Simulation summary

Al4 Cu1 Ir3 (P2/m) / DFT (r2SCAN) / cell volume V 108.8 Å³ / number of formula units Z 1